First-principles data

ScNb$_2$B$_6$ [P6/mmm, no. 191] / LDA / volume of the unit cell 81.15 Å³ / number of formula units Z 1 / volume per atom 9.017 Å³
ZrRe4B4 [P42/n] / r²SCAN / unit-cell volume (18 atoms) 226.1 Å³